SevenNet-0 (machine-learned potential) gives rock-salt TiN (Fm-3m) (-3.6% uniaxial strain along [110]) an energy relative to the unstrained structure of 12.59 meV atom⁻¹ and a σ_uniaxial (tensile > 0) of -12.06 GPa.

DFT-r2SCAN gives Li2YbTl (Fm-3m) a calculated electronic band gap of 0.00 eV.